Calculated properties

LDA run on WSe2 (No. 160), on the lattice of WS2 finished: theoretical band gap = 0.51 eV [lab value: unstrained WSe2 (2H): band gap = 1.2 eV (bulk)]